Simulation summary

Ba₅Bi₂O₁₀ (Cc) | r²SCAN (remark: signs depend on the cell's orientation) | piezoelectric stress coefficient e31: 0.12 C/m² | piezoelectric stress coefficient e32: 0.19 C/m² | piezoelectric stress coefficient e33: 0.29 C/m² | piezoelectric stress coefficient e35: 0.20 C/m²
Hf₇ZrO₁₆ (P1) | r²SCAN (remark: signs depend on the cell's orientation) | piezoelectric stress coefficient e11: -0.50 C/m² | piezoelectric stress coefficient e12: -1.52 C/m² | piezoelectric stress coefficient e13: -1.28 C/m² | piezoelectric stress coefficient e14: 0.01 C/m² | piezoelectric stress coefficient e15: -0.02 C/m² | piezoelectric stress coefficient e16: -0.07 C/m²
WMo3Te2Se6 (P3m1) | r2SCAN+rVV10 and r2SCAN (remark: signs depend on the cell's orientation) | piezoelectric stress coefficient e15: 0.00 C/m² | piezoelectric stress coefficient e22: 0.09 C/m² | piezoelectric stress coefficient e31: 0.00 C/m² | piezoelectric stress coefficient e33: -0.01 C/m²
WMoSeS₃ (P-6m2) | r2SCAN+rVV10 and r2SCAN (remark: signs depend on the cell's orientation) | piezoelectric stress coefficient e22: 0.09 C/m²
NiAsO₄ (I4₁md) | r2SCAN+U and HSE06 (remark: signs depend on the cell's orientation) | piezoelectric stress coefficient e15: -0.18 C/m² | piezoelectric stress coefficient e31: -0.80 C/m² | piezoelectric stress coefficient e33: 1.74 C/m²
Na2In2SiS6 (Cc) | r²SCAN (remark: signs depend on the cell's orientation) | piezoelectric stress coefficient e31: -0.09 C/m² | piezoelectric stress coefficient e32: 0.07 C/m² | piezoelectric stress coefficient e33: -0.20 C/m² | piezoelectric stress coefficient e35: -0.11 C/m²
K₃SbTe₃ (P2₁3) | r2SCAN+rVV10 and r2SCAN (remark: signs depend on the cell's orientation) | piezoelectric stress coefficient e14: -0.01 C/m²
Ga₄GeS₇ (Pc) | r²SCAN (remark: signs depend on the cell's orientation) | piezoelectric stress coefficient e31: 0.19 C/m² | piezoelectric stress coefficient e32: 0.12 C/m² | piezoelectric stress coefficient e33: 0.17 C/m² | piezoelectric stress coefficient e35: 0.07 C/m²